DFT (r2SCAN) run on La2CoAl8 in P4/mmm finished: energy above the hull (EAH) = 150 meV/atom, cohesive energy per atom = 4.08 eV per atom, N(EF) = 0.32 per eV per atom, bare electronic specific heat coefficient γ = 8.1 mJ/(mol K²), ρ_calc = 4.24 g/cm^3